Simulation summary

Formula & Symmetry & Method & Result \\
\hline
V3Mo & Fm-3m & DFT (r2SCAN) & unit cell volume (Z = 4) 220.7 Å³ \\
V$_2$InC & P6$_3$/mmc, No. 194 & DFT (r2SCAN) & unit cell volume (8 atoms) 105.9 Å³; volume per atom 13.24 Å³ \\
Nb$_2$VO$_5$ & Cmc2$_1$, No. 36 & r²SCAN+U & unit cell volume 736.0 Å³; number of formula units Z 8 \\
GeSi$_5$C$_6$ & P31m, No. 157 & PBE+D3(BJ) & unit cell volume (Z = 1) 126.6 Å³ \\
orthorhombic CoP & - & vdW-DF3-opt2 & unit cell volume (8 atoms) 90.80 Å³; volume per atom 11.35 Å³ \\
TiCu2Pt & P4mm & DFT (r2SCAN) & unit cell volume 54.38 Å³; number of formula units Z 1 \\
PbZrBr6 & P312 & rev-vdW-DF2 & unit cell volume 276.2 Å³; number of formula units Z 1 \\
CdSiS3 & R-3 & rVV10 & unit cell volume (hexagonal axes, Z = 6) 590.8 Å³; volume per atom 19.69 Å³ \\
PtHg$_2$ & P4/mmm, No. 123 & DFT (PBE) & unit cell volume (3 atoms) 69.36 Å³ \\
LaMgNi2Ga2 & C2/m & DFT (r2SCAN) & unit cell volume (12 atoms) 216.2 Å³ \\
La$_2$Tc$_2$O$_9$ & P$\bar{1}$, No. 2 & DFT (r2SCAN) & unit cell volume (Z = 2) 347.6 Å³ \\
MgOs3B4 & Cmcm & DFT (r2SCAN) & unit cell volume (32 atoms) 336.0 Å³; volume per atom 10.50 Å³ \\
LuScAl$_2$O$_6$ & P2$_1$/m, No. 11 & hybrid DFT (HSE06) & unit cell volume (20 atoms) 192.2 Å³ \\
K$_3$Nb$_2$W$_2$O$_{12}$ & P$\bar{4}$m2, No. 115 & DFT (PBE) & unit cell volume (Z = 1) 249.8 Å³; volume per atom 13.15 Å³ \\
MgCd$_2$Se$_3$ & P$\bar{3}$m1, No. 164 & DFT (PBEsol) & unit cell volume (Z = 1) 130.5 Å³ \\
AgCu & Pm$\bar{3}$m, No. 221 & HISS & unit cell volume (2 atoms) 29.94 Å³ \\
MgTi$_2$O$_4$ & Cmcm, No. 63 & r²SCAN+rVV10 & unit cell volume 271.0 Å³; number of formula units Z 4 \\
TiSe$_2$ & I4$_1$/amd, No. 141 & vdW-DF-cx & unit cell volume 256.9 Å³; number of atoms in the cell 12 \\
Cu$_2$O & Fd$\bar{3}$m, No. 227 & WC & unit cell volume 579.8 Å³; number of formula units Z 8 \\
TlAgCuBr$_3$ & P2$_1$/m, No. 11 & r²SCAN+rVV10 & unit cell volume (Z = 2) 322.6 Å³ \\
Cu$_2$RuO$_5$ & C2/m, No. 12 & r²SCAN+U & unit cell volume (32 atoms) 424.3 Å³ \\
CuSiF$_6$ & R$\bar{3}$, No. 148 & PET-OMat-S (machine-learned potential) & unit cell volume (hexagonal axes) 276.8 Å³; number of atoms in the cell 24 \\
Sr$_2$AlTaSe$_6$ & C2/m, No. 12 & MACE-MPA-0 (machine-learned potential) & unit cell volume (Z = 2) 510.2 Å³ \\
CaY$_2$Al$_9$ & R$\bar{3}$m, No. 166 & DFT (r2SCAN) & unit cell volume (hexagonal axes) 712.6 Å³; number of formula units Z 3 \\
MgGeCSe & Pmm2, No. 25 & PET-MAD-S 1.6 (machine-learned potential) & unit cell volume 72.54 Å³; number of atoms in the cell 4 \\
Zn$_2$CrAl$_3$O$_8$ & R$\bar{3}$m, No. 166 & DFT (r2SCAN) & unit cell volume (hexagonal axes, 42 atoms) 405.6 Å³ \\
TiFeN & P4/nmm & SevenNet-l3i5 (machine-learned potential) & unit cell volume 63.39 Å³; number of atoms in the cell 6 \\
Y$_3$RhZn$_2$ & Cmmm, No. 65 & DFT (r2SCAN) & unit cell volume (24 atoms) 519.4 Å³ \\
Cs4Au2AsP & Amm2 & DFT (PBEsol) & unit cell volume (16 atoms) 544.7 Å³ \\
Be3ZnS2Se2 & I4/mmm & PET-MAD-S 1.6 (machine-learned potential) & unit cell volume 237.7 Å³; number of formula units Z 2 \\
TaNbSi & Pnma, No. 62 & DFT (r2SCAN) & unit cell volume (Z = 4) 196.0 Å³ \\
Hf$_4$Mn & I4/m, No. 87 & OFR2 & unit cell volume 191.8 Å³; number of formula units Z 2 \\